Calculated properties

Calculations on AgAlO₁₂Sb₄ in P2/m, monoclinic with PET-OMat-S (machine-learned potential) yield a conventional cell volume (Z = 1) of 221.6 Å³.
Calculations on Ag₂GaMgZn in P3m1, trigonal with r2SCAN meta-GGA yield a conventional cell volume (Z = 1) of 91.55 Å³.
Calculations on InKSe in Cmcm, orthorhombic with HSE06 hybrid DFT yield a conventional cell volume (12 atoms) of 381.8 Å³.
Calculations on CaCu₂O₄Sr in I4/mmm, tetragonal with r2SCAN meta-GGA yield a conventional cell volume of 199.2 Å³, a number of formula units Z of 2 and a volume per atom of 12.45 Å³.
Calculations on ReTa₂ in I4/mmm, tetragonal with r2SCAN+rVV10 yield a conventional cell volume of 99.70 Å³ and a number of atoms in the cell of 6.
Calculations on Al₂As₃Ga₄P₃ in Pm, monoclinic with DFT (PBEsol) yield a conventional cell volume (Z = 1) of 257.5 Å³.
Calculations on CGeTaZr in P6̄m2, hexagonal with TM yield a conventional cell volume of 120.1 Å³ and a number of atoms in the cell of 8.
With r2SCAN meta-GGA, we obtain for AlMg₃Sr₂ in R3̄m, rhombohedral a conventional cell volume (hexagonal axes) of 523.1 Å³ and a number of atoms in the cell of 18.
Calculations on CdCo3O4 in Cm with PET-OMat-S (machine-learned potential) (remark: not the ground state) yield a conventional cell volume (32 atoms) of 427.3 Å³.
Calculations on Nb₂O₆Pb in R3m, rhombohedral with r2SCAN meta-GGA yield a conventional cell volume (hexagonal axes) of 381.8 Å³ and a number of formula units Z of 3.
With PET-OMat-S (machine-learned potential), we obtain for Cd₅HgSTe₅ in P3m1, trigonal a conventional cell volume (Z = 1) of 415.9 Å³.
With r2SCAN meta-GGA, we obtain for InPt₅Si in P4/mmm, tetragonal a conventional cell volume (7 atoms) of 111.2 Å³.
Calculations on B₂CoFe₂ in P2/m, monoclinic with PET-OMat-S (machine-learned potential) yield a conventional cell volume of 43.51 Å³ and a number of atoms in the cell of 5.
With HSE06 hybrid DFT, we obtain for scheelite-type PbWO4 in I41/a a conventional cell volume (24 atoms) of 366.5 Å³ and a volume per atom of 15.27 Å³.
With r2SCAN meta-GGA, we obtain for B₄Os₄Y in P4₂/nmc, tetragonal a conventional cell volume of 213.5 Å³ and a number of atoms in the cell of 18.
Calculations on MgPt₂Zn in P4/mmm, tetragonal with r2SCAN meta-GGA yield a conventional cell volume of 59.20 Å³ and a number of formula units Z of 1.